Calculated properties

r2SCAN+rVV10 run on orthorhombic AgCl2Cs, self-trapped hole (STH) finished: self-trapping energy E_ST = 0.44 eV, energy level above the valence band maximum = 1.20 eV, distortion energy E_dist = 0.76 eV, hopping energy barrier E_hop = 0.17 eV
LDA run on Al2AsB3P4 in R3m finished: cell volume per atom = 15.0 Å^3/atom
r2SCAN run on Ge2V3W3 in R32 finished: reflectance (λ = 450 nm) = 58 %, reflectance (λ = 550 nm) = 59 %, reflectance (λ = 633 nm) = 60 %, reflectance (λ = 650 nm) = 60 %
r2SCAN run on As2ErNi4 (201) in P4_2/mnm, spin polarization neglected finished: work function = 4.25 eV